BiGaF₈ (space group C2/m, monoclinic) | HSE06+D3 | net magnetic moment: 0.00 μB per formula unit